When Fe3GaRh4 (P4/mmm) is calculated with r2SCAN meta-GGA, the ε2 at 3 eV excluding the intraband (Drude) term is 23 and the ε2 at 5 eV excluding the intraband (Drude) term is 6.2.
When AsB2V5 (I4/mcm) is calculated with r2SCAN meta-GGA, the ε2 at 3 eV excluding the intraband (Drude) term is 15 and the ε2 at 5 eV excluding the intraband (Drude) term is 11.
When AgBaCuSb2 (I-4m2) is calculated with r2SCAN+rVV10, the ε2 at 3 eV excluding the intraband (Drude) term is 11 and the ε2 at 5 eV excluding the intraband (Drude) term is 6.6.
We ran r2SCAN meta-GGA on AlLa2Li3Sn4 (P-4m2) and found that its ε2 at 0.5 eV excluding the intraband (Drude) term is 46, its ε2 at 0.75 eV excluding the intraband (Drude) term is 21, its ε2 at 1 eV excluding the intraband (Drude) term is 17, its ε2 at 1.25 eV excluding the intraband (Drude) term is 15, its ε2 at 1.5 eV excluding the intraband (Drude) term is 17 and its ε2 at 2 eV excluding the intraband (Drude) term is 21.
We ran r2SCAN meta-GGA on AgTa2O6 (P4/mmm) and found that its ε2 at 0.5 eV excluding the intraband (Drude) term is 5.1, its ε2 at 0.75 eV excluding the intraband (Drude) term is 3.6, its ε2 at 1 eV excluding the intraband (Drude) term is 1.5, its ε2 at 1.25 eV excluding the intraband (Drude) term is 0.57, its ε2 at 1.5 eV excluding the intraband (Drude) term is 2.7 and its ε2 at 2 eV excluding the intraband (Drude) term is 1.5.
We ran r2SCAN+rVV10 on Ca2LaN (P4/nmm) and found that its ε2 at 3 eV excluding the intraband (Drude) term is 3.2 and its ε2 at 5 eV excluding the intraband (Drude) term is 3.6.
When C2InTa3 (P6_3/mmc) is calculated with r2SCAN meta-GGA, the ε2 at 3 eV excluding the intraband (Drude) term is 15 and the ε2 at 5 eV excluding the intraband (Drude) term is 12.
When Hf2N6Sc3Ti (C2/m) is calculated with r2SCAN meta-GGA, the ε2 at 3 eV excluding the intraband (Drude) term is 2.5 and the ε2 at 5 eV excluding the intraband (Drude) term is 5.7.